Simulation summary

r2SCAN with independent particles and HSE06's gap, at long wavelengths run on YSiHBrF3 (#6) finished: Δn(ω→0) in the IPA = 0.228, independent-particle refractive index in the long-wavelength limit = 1.75
r2SCAN with independent particles and HSE06's gap, at long wavelengths run on InAlO3 (P63/mmc) finished: Δn(ω→0) in the IPA = 0.045, independent-particle refractive index in the long-wavelength limit = 1.84